RPBE gives the (313) face of Cu2Ni3Pt13 (Cmmm) an adsorption energy of atomic oxygen at the GGA-RPBE level of 0.80 eV, an OH adsorption energy (RPBE) of 0.39 eV and a ΔE(*O) − ΔE(*OH) (GGA-RPBE) of 0.40 eV.

RPBE gives the (111) face of FeGaLi2O4 (P2/m) an adsorption energy of atomic oxygen at the GGA-RPBE level of 2.03 eV.